PBE gives calcium platinum germanide (Ca2Pt2Ge) (C2/c) a magnetic moment of 0.00 μB/atom.
r2SCAN+rVV10 predicts that barium hafnium tungsten oxide (Ba2HfWO7) (Ama2) has a magnetic moment of 0.00 μB/atom.
r2SCAN predicts that zirconium manganese gallium germanide (ZrMn6Ga2Ge4) (P6/mmm) has a magnetic moment of 0.99 μB/atom.
r2SCAN+U gives LiFe2SbO6 (Pmn21) a magnetic moment of 0.00 μB/atom.
r2SCAN+U predicts that TlVCl3 (Pm-3m) has a magnetic moment of 0.00 μB/atom.
r2SCAN+rVV10 gives cesium strontium gold antimonide (CsSrAu2Sb2) (P-3m1) a magnetic moment of 0.00 μB/atom.
HSE06 predicts that sodium lutetium fluoride (P3) has a magnetic moment of 0.00 μB/atom.
r2SCAN gives ScBiPo3 (C2/m) a magnetic moment of 0.00 μB/atom.
r2SCAN gives TaW5B2H (Amm2) a magnetic moment of 0.00 μB/atom.
r2SCAN+rVV10 gives rubidium gallium sulfide (RbGaS2) (C2/c) a magnetic moment of 0.00 μB/atom.
r2SCAN gives Tc2SeS3 (P-1) a magnetic moment of 0.00 μB/atom.
r2SCAN+rVV10 gives LuSI (Pmmn) a magnetic moment of 0.00 μB/atom.
r2SCAN0 gives rubidium lithium scandium fluoride (Rb2LiScF6) (Fm-3m) a magnetic moment of 0.00 μB/atom.
r2SCAN predicts that K3Li2Be6F17 (R3) has a magnetic moment of 0.00 μB/atom.
PBE predicts that lithium aluminum silicide (Li5AlSi2) (P-6m2) has a magnetic moment of 0.00 μB/atom.
r2SCAN+rVV10 predicts that U(OH)3Cl (R3m) has a magnetic moment of 0.25 μB/atom.
r2SCAN+rVV10 gives Sc2(SeO3)3 (P63/m) a magnetic moment of 0.00 μB/atom.
r2SCAN gives KEuTi2O6 (P4/mmm) a magnetic moment of 0.60 μB/atom.
r2SCAN+rVV10 gives potassium scandium chloride (KScCl4) (Cmcm) a magnetic moment of 0.00 μB/atom.
HSE06+D3 predicts that NaInS2 (Pmc21) has a magnetic moment of 0.00 μB/atom.
r2SCAN gives cesium lithium lutetium iodide (Cs2LiLuI6) (Fm-3m) a magnetic moment of 0.00 μB/atom.
r2SCAN predicts that ZrIr2H7 (C2) has a magnetic moment of 0.00 μB/atom.
PBE gives lanthanum nickel nitride (La3Ni2N3) (I4/mmm) a magnetic moment of 0.00 μB/atom.
HSE06 predicts that Be2GeO4 (P-1) has a magnetic moment of 0.00 μB/atom.
PBEsol gives the Lu-Au-In compound LuAu2In (Fm-3m) a magnetic moment of 0.00 μB/atom.
r2SCAN predicts that La3BN3F3 (P63/m) has a magnetic moment of 0.00 μB/atom.
r2SCAN gives the Sc-Pb compound ScPb2 (Cmcm) a magnetic moment of 0.00 μB/atom.
r2SCAN predicts that the Rb-Au compound Rb4Au3 (I-43d) has a magnetic moment of 0.00 μB/atom.
r2SCAN+rVV10 gives Rb2CuCl4·2H2O (P42/mnm) (remark: the magnetic order is undecided) a magnetic moment of 0.08 μB/atom.
r2SCAN predicts that B2TeO6 (P21/c) has a magnetic moment of 0.00 μB/atom.
r2SCAN gives RbSb3O4I2 (P1) a magnetic moment of 0.00 μB/atom.
r2SCAN+rVV10 gives cadmium zinc selenide (CdZnSe2) (P-4m2) a magnetic moment of 0.00 μB/atom.